Calculated properties

zircon-type scandium(III) phosphate in I41/amd; GGA-PBE; unit cell volume 259.2 Å³; number of atoms in the cell 24; volume per atom 10.80 Å³